According to AM05, rh-In2O3 has a conventional cell volume (hexagonal axes) of 392.7 Å³ and a number of formula units Z of 6.

At the r²SCAN+rVV10 level, Zr4Pt3NiGe4 [R3m] shows a conventional cell volume (hexagonal axes) of 674.7 Å³ and a number of atoms in the cell of 36.

According to r²SCAN+SOC, SrMgAg2In2 [P-3m1] has a conventional cell volume of 149.1 Å³ and a number of formula units Z of 1.

At the MACE-MPA-0 (machine-learned potential) level, FeAgO4 [I-4] shows a conventional cell volume (Z = 2) of 191.9 Å³.

At the Stillinger-Weber (force field) level, HgZnTe2 [P-4m2] shows a conventional cell volume of 123.7 Å³ and a number of formula units Z of 1.

At the r2SCAN level, Ir2NiGa [Fm-3m] shows a conventional cell volume (Z = 4) of 211.5 Å³.

At the PBEsol level, MgTiIrGa [F-43m] shows a conventional cell volume of 235.8 Å³ and a number of atoms in the cell of 16.

According to LDA, Li3Au [Fm-3m] has a conventional cell volume (Z = 4) of 230.7 Å³.

According to PET-OMat-S (machine-learned potential), Cr2TiSe4 [C2/m] has a conventional cell volume of 279.4 Å³, a number of atoms in the cell of 14 and a volume per atom of 19.96 Å³.

At the SevenNet-l3i5 (machine-learned potential) level, HfZr2Co3 [P-3m1] shows a conventional cell volume of 193.4 Å³ and a number of atoms in the cell of 12.

At the vdW-DF3-opt1 level, Mg2CdZnSe3S [Cm] shows a conventional cell volume of 397.9 Å³, a number of formula units Z of 2 and a volume per atom of 24.87 Å³.

At the HSE06 level, Ba2ZnBiSb [Cmc21] shows a conventional cell volume (Z = 4) of 751.8 Å³.